Simulation summary

According to r2SCAN+rVV10, InGeF3 (space group P21/m) has a hull distance of 207 meV/atom, an atomisation energy per atom of 3.94 eV/atom and a theoretical density of 4.48 g/cm^3.
At the HSE06 with spin–orbit coupling level, holes in HfV2O7 (space group Pa-3) (remark: The holes are so heavy that they may hop rather than move in bands, which the calculation assumes) shows a Seebeck coefficient α for a doping density of 1e+18/cm³ at 300 K of 776 uV/K, a Seebeck coefficient α for a doping density of 1e+19/cm³ at 300 K of 577 uV/K, a Seebeck coefficient α for a doping density of 1e+20/cm³ at 300 K of 379 uV/K and a Seebeck coefficient α for a doping density of 1e+21/cm³ at 300 K of 179 uV/K.
According to PET-MAD-S 1.6 (machine-learned potential), AgBaGa2Zn (space group I-4m2) has a volume of 22.5 Å3/atom.
According to r2SCAN, CaGa2In4 (space group Cmmm) has a 5s-projected electron count per In site in the occupied bands of 1.2, an occupied In 5s band centre relative to E_F of -5.06 eV, a 5p-projected electron count per In site in the occupied bands of 1.9, an occupied In 5p band centre relative to E_F of -3.76 eV, a 4s-projected electron count per Ga site in the occupied bands of 1.2 and an occupied Ga 4s band centre relative to E_F of -6.48 eV.
At the r2SCAN level, Ti2TaPt (space group Ama2) shows a density of electronic states at ε_F of 0.70 per eV per atom.
According to r2SCAN+rVV10, Bi2Co3S2 (space group C2/m) has a volume of 17.7 Å3/atom.
At the LDA level, the Co9Nb2Ta(0001) surface (space group R-3m) (18.5 Å slab) shows a magnetic moment per atom of 0.23 μ_B/atom.
According to PBEsol, ZrTi5Sb2 (space group P-4m2) has a theoretical density of 6.68 g/cm^3, a decomposition energy (negative if stable) of 70 meV/atom and a N(E_F) of 1.68 per eV per atom.
According to r2SCAN, Cu2In2S5Zn (space group Cm) has an avg. on-site spring constant k of Cu of 57 N/m, an avg. on-site spring constant k of Zn of 102 N/m, an avg. on-site spring constant k of In of 157 N/m and an avg. on-site spring constant k of S of 144 N/m.
At the r2SCAN+rVV10 level, Bi2Pt3S2 (space group I2_13) (remark: with spin-orbit coupling) shows a decomposition energy (negative if stable) of 69 meV/atom.
At the r2SCAN level, Be3Ta2 (space group Cmcm) shows a bulk modulus B_0 of 185 GPa.
At the r2SCAN level, Ca3Cu7Ga2 (space group R-3m) shows a lightness (L*) of 86, an a* of -2, a CIELAB b* (+ yellow, − blue) of 10 and a CIELAB chroma C* of 10.
According to HSE06, Mg3O7Sn2 (space group Cmc2_1) has an optical permittivity ε_opt of 3.49, a RI of 1.87, a linear birefringence of 0.017, a reflectivity below the band gap of 0.092 and an α_el of 14.3 Å³ per formula unit.
According to r2SCAN, a Cu3La electrode on a-Al2O3 (remark: a learned potential made the glass) has a vacuum WF of the gate electrode with the dielectric removed of 2.418 eV and an unrelaxed work of separation of 2.497 J/m².
At the r2SCAN+U level, NiMn3Sn2(PO4)6 (space group P1) shows an energy offset ΔE to the next same-spin valence band of 0.06 eV.
According to r2SCAN+U, layered perovskite F4NiRb2 (T = 300 K) has a lattice thermal conductivity of 3.0 W/m-K, a κ_lat without phonon-isotope scattering of 3.0 W/m-K, a κ_ph with boundary scattering for 100 nm grains of 2.1 W/m-K, a phonon thermal diffusivity of 1.3 mm²/s, a C_V of 2.30 MJ/(m³ K) and a heat-capacity-weighted mean anharmonic linewidth relative to frequency (%) of 4.3.
At the HSE06 with spin–orbit coupling level, holes in B7WY3 (space group Cmcm) shows a Seebeck coefficient α for a doping density of 1e+18/cm³ at 900 K of -11 uV/K, a Seebeck coefficient α for a doping density of 1e+19/cm³ at 900 K of -11 uV/K, a Seebeck coefficient α for a doping density of 1e+20/cm³ at 900 K of -6 uV/K and a Seebeck coefficient α for a doping density of 1e+21/cm³ at 900 K of 35 uV/K.
According to r2SCAN+rVV10 shifted to the HSE06 gap, Ag2Cs2Se4Th (space group C2/m) has a RI (λ = 589 nm, ⊥ ab plane) of 2.48, an index of refraction for b-polarized light (589 nm) of 2.64 and an a-axis refractive index at 589 nm of 2.70.
At the HSE06 level, PbCl2-type S2Th shows a calculated min. direct gap of 1.84 eV, a calculated fundamental gap including spin–orbit effects of 1.75 eV and a calculated lowest direct energy gap with spin–orbit effects of 1.75 eV.
According to r2SCAN, Pd14AuSb (space group Amm2) has a formation enthalpy of -0.09 eV/atom.
According to r2SCAN, Al3Co2Y (space group P6/mmm) has a V_zz at the Co nucleus of -1.74 ×10²¹ V/m², a cobalt electric field gradient (EFG) asymmetry parameter of 0.16, a Co quadrupolar coupling magnitude of 17.7 MHz and a frequency of the uppermost Co NQR line of 3.78 MHz.
At the r2SCAN+rVV10 level, BaIrSb2 (space group R-3m) shows a 5p-projected electron count per Sb site in the occupied bands of 3.7 and an occupied Sb 5p band centre relative to E_F of -3.27 eV.
According to r2SCAN with HSE06 band edges, substitutional barium on the cesium site in Cs2O9P2U (space group Pmmn) (on the 4e position, fractional coordinates 0.25, 0.07, 0.48) (remark: further charges may be stable) has a zero-phonon energy for hole capture at a centre of charge 0 of 2.93 eV, a Franck-Condon shift d_FC for capture of a hole by a center of charge 0 of 0.88 eV, an avg. phonon energy (h⁺ capture at q = 0) of 85 meV, a classical NMP hole-capture barrier (initial charge state 0) of 1.20 eV, a luminescence band maximum for radiative capture of a hole by the defect with charge 0 of 2.05 eV and a free-to-bound emission linewidth at 300 K (hole capture in charge state 0) of 0.67 eV.
At the r2SCAN level, AgBa6Ru (space group P-31c) shows a Ru atomic magnetic moment μ(Ru) of 0.06 μ_B.
According to PET-OMat-S (machine-learned potential), Sc2FeC2 (space group C2/m) has an isotropic shear modulus μ (Hill approximation) of 64.03 GPa, a Young's modulus (Voigt–Reuss–Hill average) of 165.0 GPa, a ν_VRH of 0.288, a longitudinal sound velocity v_l (polycrystalline) of 7.062 km s⁻¹, a transverse wave speed c_T in a polycrystalline solid of 3.850 km s⁻¹ and an elastic Debye temperature θ_D of 543.0 K.
At the r2SCAN+rVV10 level, AcNpN2I (space group P21/m) shows a m_e*[001] of 7.0 mₑ and an electron m* (∥ b) of 8.0 mₑ.
According to HSE06 with spin–orbit coupling, holes in Ga2O4Sn (space group Ama2) has a Seebeck coefficient α for a doping density of 1e+18/cm³ at 300 K of 725 uV/K, a Seebeck coefficient α for a doping density of 1e+19/cm³ at 300 K of 526 uV/K, a Seebeck coefficient α for a doping density of 1e+20/cm³ at 300 K of 328 uV/K and a Seebeck coefficient α for a doping density of 1e+21/cm³ at 300 K of 134 uV/K.
At the r2SCAN+rVV10 with HSE06 band edges level, hexagonal MoS2 (0001) covered by cubic HoRh (111) (remark: this method failed a lab check: a barrier's change between two metals on one substrate; 4f levels left out) shows an n-SBH of 0.47 eV and a p-SBH of 0.98 eV.
According to GAM, ZnPo (space group F-43m) has an isotropic shear modulus μ (Hill approximation) of 14.64 GPa, a Young's modulus (Voigt–Reuss–Hill average) of 37.27 GPa, a stiffness matrix element C11 of 40.67 GPa, a stiffness matrix element C12 of 20.65 GPa, a stiffness matrix element C44 of 18.90 GPa and a ν_VRH of 0.273.
At the r2SCAN level, NiAs-type MgSe (space group P63/mmc) shows a softest optical mode frequency at q = 0 (negative if unstable) of 125.5 1/cm, a mean high-frequency relative permittivity of 5.817, an orientationally averaged refractive index in the long-wavelength limit of 2.412 and a signed birefringence (n_ε − n_ω) of -0.003. When MgSe (rock salt, Fm-3m) is measured, the electronic permittivity is 5.9 and the refractive index is 2.44 (at 589 nm).
At the r2SCAN level, SiTi2Zr (space group Cmcm) shows a plasma energy ħω_p of 3.16 eV, a root-mean-square Fermi velocity of 2.72 ×10⁵ m/s, a resistivity–mean free path product (ρλ) of 14.0 ×10⁻¹⁶ Ω m², a minimum plasma frequency of 1.99 eV, a plasma frequency along the direction where it is highest of 3.95 eV and a product of bulk resistivity and mean free path (ρ_0λ) along the optimal axis of 8.86 ×10⁻¹⁶ Ω m².
According to HSE06, α-AlBaF5 has a calculated VBM–CBM gap of 10.01 eV.